First-principles data

r²SCAN+rVV10 with HSE06 band edges gives Vac(Sc) in Sc3In3ZrSe8 in R-3m, rhombohedral (growth conditions most conducive to defect formation) (remark: further charges may be stable) an energy of formation for net charge 0 with the electron chemical potential at the VBM of 1.10 eV, an energy of formation for net charge -1 with the electron chemical potential at the VBM of 1.10 eV, an energy of formation for net charge -2 with the electron chemical potential at the VBM of 1.12 eV and an energy of formation for net charge -3 with the electron chemical potential at the VBM of 1.15 eV.
HSE06 + spin-orbit coupling predicts that the GaN/In0.3125Al0.6875N heterojunction, pseudomorphic on GaN(10−10) has a conduction band offset (second layer relative to the first layer) of -0.186 eV and a calculated band gap of the first layer of 3.222 eV.
r²SCAN+rVV10 gives Rb2Ba3Cu2Sb2S10 in C2/m a number of 4p electrons per rubidium atom in filled states of 6.0, a DOS-weighted average of E − E_VBM over occupied Rb 4p states of -11.21 eV, a number of 5p electrons per barium atom in filled states of 6.0, a DOS-weighted average of E − E_VBM over occupied Ba 5p states of -12.77 eV, a number of 3d electrons per copper atom in filled states of 9.7 and a DOS-weighted average of E − E_VBM over occupied Cu 3d states of -1.89 eV.
r²SCAN+U gives Sr2Mn2O5 in Ima2 a total magnetic moment per atom of 0.44 Bohr magnetons per atom.
r2SCAN meta-GGA predicts that Au3In2Ga in C2/c, monoclinic has a Fermi-level DOS including spin-orbit effects of 0.39 per eV per atom.
r²SCAN+U predicts that the (120) surface of CdMnO3 in Pnma has a surface energy per unit area of 1.31 J m⁻².
r²SCAN+U predicts that MgFeAlO4(100) surface in P4_122, tetragonal (outermost layer half a layer of Fe, subsurface 2 O, from the bulk band edges) has a surface ionization potential of 5.97 eV.
r2SCAN meta-GGA predicts that PaO(OH)Se in P2_1/m, monoclinic has a valence-band separation E_v1 − E_v2 of 0.13 eV.
r²SCAN, with independent particles gives V6AlGe in Pm-3, cubic an optical constant k of the film at 248 nm of 2.55 and a Re(ñ) of the film at 248 nm of 1.85.
r2SCAN meta-GGA gives CaMgSn2 in P4/mmm, tetragonal (remark: metallic, and in good metals electrons carry most of the heat) a B/G ratio of 2.07, a speed of sound (longitudinal) of 3.92 km s⁻¹, a shear-wave speed c_s of 2.13 km s⁻¹, an average elastic wave velocity v_m of 2.37 km s⁻¹, a characteristic Debye temperature Θ of 241 K and an amorphous limit of the lattice thermal conductivity of 0.53 W/(m·K).
r2SCAN meta-GGA gives L12 TiZn3 a D_calc of 6.95 g/cm³, an E_coh of 2.50 eV per atom and a Fermi-level density of states of 0.623 per eV per atom.
r²SCAN + spin-orbit coupling gives holes in Ag2TeSe2S in Cc, monoclinic (remark: The undoped crystal's own electrons and holes change the coefficient by 10 μV/K or more up to 10¹⁸ per cm³ at 600 K and up to 10¹⁹ at 900 K, and the second set's often at heavier doping and lower temperature too. Those values hang on the gap, and on giving electrons and holes the same relaxation time. r2SCAN usually makes a gap too narrow. HSE06 gives these bands a gap of 1.24 eV) a thermopower S with 1e+18 carriers/cm³ at 600 K of 632 μV/K, a thermopower S with 1e+19 carriers/cm³ at 600 K of 446 μV/K, a thermopower S with 1e+20 carriers/cm³ at 600 K of 257 μV/K and a thermopower S with 1e+21 carriers/cm³ at 600 K of 98 μV/K.